Simulation summary

Calculations on monoclinic tricobalt tetraselenide with GGA-PBE yield a volume of the conventional unit cell (Z = 2) of 227.8 Å³.
Calculations on InGa2P2Sb (space group P3m1) with GGA-PBEsol yield a cell volume V (6 atoms) of 146.9 Å³.